Simulation summary

compound & space group & theory & remark & result \\
\hline
As$_2$Cd$_2$CsK & #12 & r²SCAN & - & unit-cell volume 389.5 Å³; number of formula units Z 2; volume per atom 32.46 Å³ \\
Ga$_3$LaO$_3$ & #147 & r²SCAN & - & unit-cell volume (Z = 2) 233.5 Å³ \\
AlIn$_2$N$_4$Sc & #8 & PET-MAD-S 1.6 (machine-learned potential) & - & unit-cell volume 222.3 Å³; number of formula units Z 2 \\
ZrTiC2 & P4/mmm & PBEsol & - & unit-cell volume 45.74 Å³; number of atoms in the cell 4 \\
NbMoCN & Pmm2 & PBEsol & - & unit-cell volume 41.68 Å³; number of atoms in the cell 4; volume per atom 10.42 Å³ \\
BGa$_3$In$_2$P$_6$ & #25 & r²SCAN & - & unit-cell volume (12 atoms) 244.5 Å³; volume per atom 20.38 Å³ \\
Cr$_3$MgSe$_4$ & #139 & r²SCAN & - & unit-cell volume 308.2 Å³; number of formula units Z 2; volume per atom 19.26 Å³ \\
Al5C3N & P63/mmc & r²SCAN+rVV10 & - & unit-cell volume (Z = 2) 198.9 Å³ \\
lanthanum yttrium oxide & #187 & PBEsol & - & unit-cell volume (Z = 1) 101.3 Å³ \\
MgMnO$_6$Te & #149 & PET-OMat-S (machine-learned potential) & not the ground state & unit-cell volume (9 atoms) 101.2 Å³ \\
H$_2$PdZr$_2$ & #139 & r²SCAN & - & unit-cell volume (10 atoms) 129.2 Å³ \\
AsW & #186 & PBE & - & unit-cell volume 70.02 Å³; number of atoms in the cell 4 \\